NbTaSi$_{3}$As in No. 8 (in the unit cell of TaNbAsP$_{3}$) was studied in AM05, where its computed bandgap equals 0.00 eV.